Computed values

hexagonal Yb$_5$Ge$_3$ [P6$_3$/mcm, no. 193] by r2SCAN -> ΔH$_f$ -0.8 eV atom⁻¹
monoclinic Sr₄SbPBr₂ [P2/m] by r²SCAN+rVV10 shifted to the HSE06 gap -> refractive index at 589 nm nearly normal to the bc plane 2.67, refractive index n$_b$ at 589 nm 2.73, principal refractive index at 589 nm (axis inclined 5° to c) 2.96